crystal  space group  system  functional  result
stannite copper zinc germanium sulfide  -  positive charge carriers (holes)  HSE06 + SOC  highest power factor normalised by the relaxation time at room temperature with a Seebeck coefficient of magnitude no less than 100 microvolts per K 11 ×10¹⁰ W/(m K² s)
Ti$_{2}$GeSi$_{3}$  Pmmn  -  HSE06 hybrid DFT  calculated band-gap energy 0.00 eV
P$_{2}$Se  C2/m  -  r²SCAN+rVV10 shifted to the HSE06 gap  calculated excess of the optical onset over the energy gap 0.90 eV; photon energy hν at the 10 per micron onset of direct absorption 2.41 eV; linear absorption coefficient (direct transitions, 589 nm) 1.3 per μm; ideal solar cell efficiency η (thickness L = 0.5 μm, direct absorption) 19.6 %
BaCoN3  C2/m  (010) surface, ending in BaCoN3 over BaCoN3  r2SCAN meta-GGA  filled surface-state position with respect to the VB maximum 0.15 eV; average surface stress (f$_{xx}$ + f$_{yy}$)/2 (positive in tension) -0.2 N/m
RbSr$_{2}$AtO$_{6}$  R$\bar{3}$  -  r2SCAN meta-GGA  electron effective mass 0.82 m₀
Sc$_{7}$Cu$_{2}$Te$_{2}$  Imm2  -  r2SCAN meta-GGA  shear modulus 39.9 GPa; Young's modulus (Y) 101 GPa; ν 0.27; calculated density 4.76 g cm⁻³; K 73.7 GPa; A$_{U}$ 0.24
Al2NbVO8  Pmma  2 + 2 superlattice  HSE06 hybrid DFT  calculated density 3.931 g cm⁻³; avg. NN distance r$_{NN}$ 1.744 Å; unit cell dimension a 5.808 Å; lattice parameter b 5.795 Å; c-axis lattice parameter 8.178 Å; average distance from V to its 4 nearest neighbors 1.706 Å
Cd$_{5}$BeS$_{3}$Te$_{3}$  Cm  -  HSE06 hybrid DFT  mean Be-site bond distance (CN = 4) 2.344 Å
NaAuTe  P6$_{3}$/mmc  -  r²SCAN+rVV10  calculated band-gap energy 0.00 eV
Cu$_{2}$SnV$_{3}$(PO$_{4}$)$_{6}$  P1  -  r²SCAN+U  total spin magnetic moment with spin-orbit coupling 3.00 μB per formula unit
Y$_{2}$SeS$_{2}$  Immm  -  r²SCAN+rVV10  m*$_{DOS}$ (electrons) 0.59 m₀; N$_{C}$ (300 K) 1.1e+19 per cm³; energy offset of the second conduction band from the first 1.09 eV; hole mass 0.75 m₀; density of states effective mass of holes 1.5 m₀; 300 K effective density of valence-band states N$_{V}$ 4.5e+19 per cm³
RbCr(C$_{2}$O$_{4}$)$_{2}$·2H$_{2}$O  C2/m  -  r²SCAN + SOC  Cr orbital magnetic moment (spin quantization axis along b) -0.027 μB
YPd$_{6}$Sn  P4/mmm  -  r2SCAN meta-GGA  unscreened free-carrier plasma energy ħω_p 3.74 eV; smallest principal value of unscreened ħω_p 3.67 eV; α$_{s}$ (opaque sample) 42 %; visible light transmittance of a 10 nm film 18 %; width of the energy range where the principal components of Re ε differ in sign 0.00 eV; mean interband ε″ (800–2500 nm) 28
TaNbOs6C2  P4/mmm  -  r2SCAN meta-GGA  ΔE$_{f}$ 0.18 eV/atom
Nb$_{2}$V$_{3}$Ir  P6$_{3}$/mmc  -  r2SCAN meta-GGA  stiffness coefficient c$_{11}$ 339 GPa; stiffness coefficient c$_{12}$ 161 GPa; stiffness coefficient c$_{13}$ 166 GPa; stiffness coefficient c$_{33}$ 402 GPa; stiffness coefficient c$_{44}$ 88.6 GPa
In$_{11}$S$_{16}$ (113)  P$\bar{4}$m2  -  r²SCAN+rVV10  surface energy per unit area 0.51 J/m^2
CsNaMnCl$_{4}$  P2$_{1}$/m  -  r²SCAN+U+rVV10  Na quadrupolar coupling magnitude 1.75 MHz; highest nuclear quadrupole resonance frequency of sodium 0.902 MHz; electric field gradient (EFG) V$_{zz}$ at manganese nuclei 2.08 ×10²¹ V/m²; (V$_{xx}$ − V$_{yy}$)/V$_{zz}$ at the Mn site 0.57; Mn quadrupolar coupling magnitude 16.6 MHz; highest nuclear quadrupole resonance frequency of manganese 4.71 MHz
Hf$_{2}$Ni$_{2}$Ir$_{2}$ZnAl  P$\bar{4}$m2  -  r2SCAN meta-GGA  bulk modulus B 198 GPa
BaHgSe$_{2}$  Pmc2$_{1}$  missing mercury atom, 2b position, fractional coordinates 0.5, 0.14, 0.51, optimal growth conditions for forming the defect  r²SCAN+rVV10 with HSE06 band edges  defect formation energy E^f for a mid-gap Fermi level 1.12 eV
CsPbNbS$_{4}$  P2$_{1}$/m  -  r²SCAN+rVV10 shifted to the HSE06 gap  refractive index n (λ → ∞) 2.38; electronic part of the relative permittivity (ε$_{el}$) 5.69; index of refraction n for 589 nm light 2.57; zero-frequency electronic birefringence Δn(0) 0.154; birefringence at a wavelength of 589 nm 0.223; Abbe value 9.3
CdSnSbP  Cc  carbon replacing phosphorus, defect formation energy minimized over growth conditions  r²SCAN+rVV10 with HSE06 band edges  defect formation energy E^f for a mid-gap Fermi level 2.70 eV
RbKAgSb  P-6m2  -  B1WC  calculated band-gap energy 0.41 eV
orthorhombic BaMgSnSb2  Cmc21  -  HSE06 + SOC  undoped thermopower S at room temperature with relaxation time inversely proportional to the DOS -11 μV K⁻¹; undoped thermopower S at 600 K with relaxation time inversely proportional to the DOS -23 μV K⁻¹; undoped thermopower S at 900 K with relaxation time inversely proportional to the DOS -31 μV K⁻¹
CsLuHgTe$_{3}$  Cmcm  -  r²SCAN+rVV10  volume 35.8 A^3/atom